DFT results

Compound; Space group; Method; Result
Cd1 Hg2 In3 Sb3 Se3; Cm; DFT-PBEsol; "unit cell volume (Z = 2) 761.9 Å³; volume per atom 31.75 Å³"
Be1 Li1 P1; P4/nmm; r2SCAN+rVV10; unit cell volume (Z = 2) 77.64 Å³
NbCu2; P6/mmm; vdW-DF; unit cell volume (3 atoms) 42.95 Å³
NaB2PO6; P43; DFT (r2SCAN); unit cell volume (Z = 4) 395.2 Å³